## Nb4CuP (P4/mcc)
DFT (r2SCAN) results
11 component of the elastic stiffness tensor in Voigt notation: 311 GPa
12 component of the elastic stiffness tensor in Voigt notation: 143 GPa
13 component of the elastic stiffness tensor in Voigt notation: 147 GPa
33 component of the elastic stiffness tensor in Voigt notation: 288 GPa
44 component of the elastic stiffness tensor in Voigt notation: 100 GPa
66 component of the elastic stiffness tensor in Voigt notation: 105 GPa

## orthorhombic ScZrPtGa (Amm2)
DFT (r2SCAN) results
number of 4s electrons per gallium atom in filled states: 1.2
Ga 4s-band center vs. E<sub>F</sub> (occupied states): -6.73 eV
number of 4p electrons per gallium atom in filled states: 2.6
Ga 4p-band center vs. E<sub>F</sub> (occupied states): -2.43 eV

## triclinic C<sub>16</sub>H<sub>20</sub>Gd<sub>2</sub>O<sub>20</sub>S<sub>2</sub> (P-1)
r2SCAN+rVV10 results
hole effective density of states (Nv) at 300 K: 3.4e+20 cm⁻³
separation of the two highest valence bands in the VBM spin channel: 0.02 eV
magnitude of the VBM offset between spin channels: 0.01 eV

## YScMgCo (P4mm)
DFT (r2SCAN) results
abs. cross section per particle volume (small sphere in water, 400–700 nm): 19 μm²/μm³
abs. cross section per particle volume (small sphere in water, 700–1350 nm): 6.9 μm²/μm³

## orthorhombic Ag<sub>2</sub>SnTe<sub>2</sub>S (Cmc2<sub>1</sub>), S monovacancy
r2SCAN+rVV10 with HSE06 band edges results
remark: further charges may be stable
transition level ε(−2/−1) measured from the VBM: 0.21 eV
transition level ε(−2/−1) measured down from the CBM: 0.38 eV

## monoclinic C<sub>16</sub>H<sub>20</sub>S<sub>2</sub>Si<sub>2</sub> (P2<sub>1</sub>/c)
r2SCAN+rVV10 shifted to the HSE06 gap results
zero-frequency electronic refractive index: 1.92
ε<sub>∞</sub>: 3.67
real part of the complex refractive index at 589 nm: 2.08
long-wavelength birefringence: 0.573
birefringence (λ = 589 nm): 0.845
threshold energy for direct absorption of 1 per micrometer: 3.00 eV

## FrGdMo2O8 (P2/c)
r2SCAN+U results
size of the spin moment per gadolinium atom with spin-orbit interaction included: 6.84 Bohr magnetons

## orthorhombic Nb<sub>2</sub>B<sub>3</sub> (Cmcm), at a temperature of 600 K
DFT (r2SCAN) results
median MFP of heat-carrying phonons: 65 nm
median v<sub>g</sub> of heat-carrying phonons: 4.3 km s⁻¹
median relaxation time of heat-carrying phonons: 14 ps